Simulation summary

tetragonal CaLa2InS (P4/mmm) by MS0 => cell volume (5 atoms) 162.3 Å³